formula, space group, case, theory, remark, result
tetragonal LaPdAuAl2, "P4/nmm, no. 129", -, r2SCAN, -, occupation n_5d per Au atom 9.6; mean energy of the filled gold 5d states measured from the Fermi level -5.21 eV; occupation n_3p per Al atom 2.2; mean energy of the filled aluminum 3p states measured from the Fermi level -2.69 eV
HgCdTe2, Pmn21, "Li on Cd's site, in the growth that favours it most", r2SCAN+rVV10 with HSE06 band edges, -, formation energy E_f of the defect with charge +1 for a Fermi level at the top of the valence band 0.91 eV; formation energy E_f of the defect with charge 0 for a Fermi level at the top of the valence band 0.60 eV; formation energy E_f of the defect with charge -1 for a Fermi level at the top of the valence band 0.64 eV
orthorhombic Cu3Au8Al2, "Cmmm, no. 65", -, r2SCAN, -, ⟨q_Bader⟩(Cu) 0.35 e; ⟨q_Bader⟩(Au) -0.65 e; ⟨q_Bader⟩(Al) 2.08 e
Cu4MnTe4, I-42m, -, r2SCAN, "metallic, and in good metals electrons carry most of the heat", B/G 2.70; compressional wave velocity 3.61 km/s; shear wave velocity 1.80 km/s; mean acoustic wave velocity 2.02 km/s; T_D 210 K; lower limit of lattice thermal conductivity 0.49 W m-1 K-1
tetragonal Mg2GaSn3, "P4/mmm, no. 123", -, r2SCAN, -, interband ε_2 at 0.5 eV 120; interband ε_2 at 0.75 eV 70; interband ε_2 at 1 eV 37; interband ε_2 at 1.25 eV 27; interband ε_2 at 1.5 eV 31; interband ε_2 at 2 eV 22
monoclinic RaY2F8, "C2/m, no. 12", -, r2SCAN, -, effective mass of holes in the b direction 13 m_e; m* of holes at 14° from the normal to (100) 18 m_e; hole mass 14° off the c-axis 29 m_e
Rb3Bi2Br3Cl6, P321, -, r2SCAN+rVV10, -, E_hull 51 meV/atom; E_coh 3.00 eV/atom; density 3.87 g/cm³; formation energy with SOC -1.522 eV/atom
tetragonal Ag2GaAlO4, "I-4, no. 82", electron carriers, HSE06 + spin-orbit coupling, -, maximum S²σ/τ at 300 K 2.4 ×10¹⁰ W/(m K² s); maximum S²σ/τ at 600 K 6.6 ×10¹⁰ W/(m K² s); maximum S²σ/τ at 900 K 12 ×10¹⁰ W/(m K² s)
monoclinic Co3(C2O4)(SeO3)2, "C2/m, no. 12", -, r2SCAN+U, -, C46 0.4 GPa
rhombohedral CaBi2HfO6, "R3, no. 146", -, PBEsol, -, formation energy per atom -2.36 eV/atom
cubic PtGaSb, "F-43m, no. 216", -, HSE06, -, calculated energy gap 0.00 eV
monoclinic Sr2CrPaS6, "P21/c, no. 14", -, r2SCAN, -, vibrational free energy at 50 K 34 meV/atom; vibrational free energy at 100 K 31 meV/atom; vibrational free energy at 200 K 13 meV/atom; vibrational free energy at 298 K -16 meV/atom; vibrational free energy at 600 K -145 meV/atom; vibrational free energy at 1000 K -375 meV/atom
YOI, R-3m, +2.4% biaxial strain in the (0001) plane, HSE06+BSE, -, binding energy of the lowest zero-momentum exciton 0.399 eV; refractive index at 589 nm including excitonic effects 2.198
LiAlGe, F-43m, "B on Ge's site, in the growth that favours it most", r2SCAN with HSE06 band edges, -, formation energy E_f of the defect with charge 0 for a Fermi level at the top of the valence band 0.95 eV; formation energy E_f of the defect with charge -1 for a Fermi level at the top of the valence band 0.97 eV
orthorhombic HoPd2Si, "Pnma, no. 62", -, r2SCAN, -, maximum ρλ over the transport axes 48.0 ×10⁻¹⁶ Ω m²
tetragonal La2CuO2, "I4/mmm, no. 139", at the lattice parameters of La2ZnO2, r2SCAN, doubtful, electrical resistivity at 300 K 70.1 uOhm cm